DFT results

- WPd<sub>6</sub>Pt (Amm2): DFT (r2SCAN) E<sub>hull</sub> 82 meV/atom, E<sub>coh</sub> 4.84 eV atom⁻¹, electronic density of states at the Fermi level N(E<sub>F</sub>) 0.67 per eV per atom, unrenormalised electronic heat capacity coefficient 12.64 mJ/(mol K²), density 14.16 g/cc, formation energy E<sub>f</sub> calculated with spin–orbit coupling (SOC) -0.055 eV atom⁻¹
- ZrCu<sub>3</sub>Ge<sub>2</sub> (C2/m): DFT (r2SCAN) E<sub>hull</sub> 61 meV/atom, E<sub>coh</sub> 4.47 eV atom⁻¹, electronic density of states at the Fermi level N(E<sub>F</sub>) 0.25 per eV per atom, unrenormalised electronic heat capacity coefficient 3.48 mJ/(mol K²), density 7.97 g/cc
- HfTiSb (P4/nmm): PBEsol+DMFT electronic specific-heat coefficient γ 4.959 mJ/(mol K²)
- a-As–Se–S (5 at.% As, 10 at.% Se and 85 at.% S): r2SCAN+rVV10 (remark: a learned potential made the glass) vibrational entropy at room temperature 4.10 k_B per atom, zero point energy E<sub>ZP</sub> 40.6 meV/atom
- Hf<sub>2</sub>CoIr (Fm-3m): DFT (r2SCAN) E<sub>hull</sub> 0.0 meV/atom, E<sub>coh</sub> 6.89 eV atom⁻¹, electronic density of states at the Fermi level N(E<sub>F</sub>) 0.29 per eV per atom, unrenormalised electronic heat capacity coefficient 2.72 mJ/(mol K²), density 15.02 g/cc, formation energy E<sub>f</sub> calculated with spin–orbit coupling (SOC) -0.757 eV atom⁻¹
- Zr<sub>2</sub>CuBi<sub>3</sub> (P-4m2): DFT (r2SCAN) E<sub>hull</sub> 96 meV/atom, E<sub>coh</sub> 3.93 eV atom⁻¹, electronic density of states at the Fermi level N(E<sub>F</sub>) 0.63 per eV per atom, unrenormalised electronic heat capacity coefficient 8.94 mJ/(mol K²), density 10.09 g/cc, formation energy E<sub>f</sub> calculated with spin–orbit coupling (SOC) -0.214 eV atom⁻¹
- KFeH<sub>4</sub>P<sub>4</sub>O<sub>14</sub> (P-1): r2SCAN+U+rVV10 constant-volume heat capacity at 50 K 58 J/(mol K), constant-volume heat capacity at 100 K 137 J/(mol K), constant-volume heat capacity at 200 K 254 J/(mol K), constant-volume heat capacity at 298 K 336 J/(mol K), constant-volume heat capacity at 600 K 470 J/(mol K), constant-volume heat capacity at 1000 K 535 J/(mol K)
- BaNb<sub>2</sub>O<sub>3</sub>(PO<sub>4</sub>)<sub>2</sub> (R-3c): DFT (r2SCAN) lattice vibrational entropy at 50 K 26 J/(mol K), lattice vibrational entropy at 100 K 86 J/(mol K), lattice vibrational entropy at 200 K 203 J/(mol K), lattice vibrational entropy at 298 K 302 J/(mol K), lattice vibrational entropy at 600 K 525 J/(mol K), lattice vibrational entropy at 1000 K 712 J/(mol K)
- VWSn (I4/mmm): PBEsol+DMFT electronic specific-heat coefficient γ 9.087 mJ/(mol K²)
- Ce<sub>5</sub>Si<sub>4</sub> (P4<sub>1</sub>2<sub>1</sub>2): DFT (r2SCAN) E<sub>hull</sub> 0.0 meV/atom, E<sub>coh</sub> 4.99 eV atom⁻¹, electronic density of states at the Fermi level N(E<sub>F</sub>) 1.30 per eV per atom, unrenormalised electronic heat capacity coefficient 27.54 mJ/(mol K²), density 5.72 g/cc [observed: density = 5.707 g/cm³ (X-ray)]
- HfZrRh<sub>4</sub>Zn<sub>2</sub> (P4/mmm): DFT (r2SCAN) E<sub>hull</sub> 0.0 meV/atom, E<sub>coh</sub> 5.47 eV atom⁻¹, electronic density of states at the Fermi level N(E<sub>F</sub>) 0.17 per eV per atom, unrenormalised electronic heat capacity coefficient 3.12 mJ/(mol K²), density 11.08 g/cc, formation energy E<sub>f</sub> calculated with spin–orbit coupling (SOC) -0.875 eV atom⁻¹
- TaVCo (Amm2): DFT (r2SCAN) E<sub>hull</sub> 17 meV/atom, E<sub>coh</sub> 5.96 eV atom⁻¹, electronic density of states at the Fermi level N(E<sub>F</sub>) 0.86 per eV per atom, unrenormalised electronic heat capacity coefficient 6.09 mJ/(mol K²), density 11.75 g/cc, formation energy E<sub>f</sub> calculated with spin–orbit coupling (SOC) -0.179 eV atom⁻¹
- Cu2Zn2Ga (C2/m): DFT (r2SCAN) E<sub>hull</sub> 82 meV/atom, E<sub>coh</sub> 2.76 eV atom⁻¹, electronic density of states at the Fermi level N(E<sub>F</sub>) 0.24 per eV per atom, unrenormalised electronic heat capacity coefficient 2.80 mJ/(mol K²), density 8.34 g/cc
- CoCu<sub>3</sub>Ga<sub>6</sub> (P3m1): DFT (r2SCAN) E<sub>hull</sub> 19 meV/atom, E<sub>coh</sub> 3.47 eV atom⁻¹, electronic density of states at the Fermi level N(E<sub>F</sub>) 0.22 per eV per atom, unrenormalised electronic heat capacity coefficient 5.3 mJ/(mol K²), density 7.73 g/cc
- Ni2SbTe2 (P63/mmc): r2SCAN+rVV10 lattice vibrational entropy at 50 K 22.0 J/(mol K), lattice vibrational entropy at 100 K 67.0 J/(mol K), lattice vibrational entropy at 200 K 137.5 J/(mol K), lattice vibrational entropy at 298 K 183.5 J/(mol K), lattice vibrational entropy at 600 K 268.5 J/(mol K), lattice vibrational entropy at 1000 K 332.0 J/(mol K)
- Ti<sub>2</sub>InGa (P4/mmm): PBEsol+DMFT electronic specific-heat coefficient γ 9.620 mJ/(mol K²)
- YZnIn<sub>2</sub> (P4/mmm): DFT (r2SCAN) E<sub>hull</sub> 45 meV/atom, E<sub>coh</sub> 3.06 eV atom⁻¹, electronic density of states at the Fermi level N(E<sub>F</sub>) 0.29 per eV per atom, unrenormalised electronic heat capacity coefficient 2.76 mJ/(mol K²), density 7.13 g/cc
- NbVWMo<sub>3</sub> (P2<sub>1</sub>/m): DFT (r2SCAN) E<sub>hull</sub> 49 meV/atom, E<sub>coh</sub> 6.06 eV atom⁻¹, electronic density of states at the Fermi level N(E<sub>F</sub>) 0.50 per eV per atom, unrenormalised electronic heat capacity coefficient 7.08 mJ/(mol K²), density 10.9 g/cc, formation energy E<sub>f</sub> calculated with spin–orbit coupling (SOC) -0.066 eV atom⁻¹
- Pd<sub>2</sub>BiTe (P-6m2): DFT (r2SCAN) E<sub>hull</sub> 0.0 meV/atom, E<sub>coh</sub> 3.54 eV atom⁻¹, electronic density of states at the Fermi level N(E<sub>F</sub>) 0.47 per eV per atom, unrenormalised electronic heat capacity coefficient 4.44 mJ/(mol K²), density 10.28 g/cc, formation energy E<sub>f</sub> calculated with spin–orbit coupling (SOC) -0.320 eV atom⁻¹
- V<sub>3</sub>Co<sub>20</sub>B<sub>6</sub> (Fm-3m): DFT (r2SCAN) lattice vibrational entropy at 50 K 20 J/(mol K), lattice vibrational entropy at 100 K 133 J/(mol K), lattice vibrational entropy at 200 K 409 J/(mol K), lattice vibrational entropy at 298 K 632 J/(mol K), lattice vibrational entropy at 600 K 1090 J/(mol K), lattice vibrational entropy at 1000 K 1450 J/(mol K)
- Ta<sub>2</sub>SeS<sub>3</sub> (P-6m2): r2SCAN+rVV10 E<sub>hull</sub> 13 meV/atom, E<sub>coh</sub> 5.90 eV atom⁻¹, electronic density of states at the Fermi level N(E<sub>F</sub>) 0.47 per eV per atom, unrenormalised electronic heat capacity coefficient 6.66 mJ/(mol K²), density 7.31 g/cc, formation energy E<sub>f</sub> calculated with spin–orbit coupling (SOC) -1.129 eV atom⁻¹
- ScCuSi<sub>2</sub> (Cmcm): DFT (r2SCAN) E<sub>hull</sub> 74 meV/atom, E<sub>coh</sub> 4.80 eV atom⁻¹, electronic density of states at the Fermi level N(E<sub>F</sub>) 0.22 per eV per atom, unrenormalised electronic heat capacity coefficient 2.04 mJ/(mol K²), density 4.44 g/cc
- Sr<sub>3</sub>Nb<sub>2</sub>MoO<sub>9</sub> (P-3m1): r2SCAN+U E<sub>hull</sub> 52 meV/atom, electronic density of states at the Fermi level N(E<sub>F</sub>) 0.14 per eV per atom, unrenormalised electronic heat capacity coefficient 5.1 mJ/(mol K²), density 5.76 g/cc
- Zr<sub>2</sub>Cu<sub>3</sub>Zn<sub>9</sub> (Cmcm): DFT (r2SCAN) E<sub>hull</sub> 24 meV/atom, E<sub>coh</sub> 2.81 eV atom⁻¹, electronic density of states at the Fermi level N(E<sub>F</sub>) 0.44 per eV per atom, unrenormalised electronic heat capacity coefficient 14.4 mJ/(mol K²), density 7.86 g/cc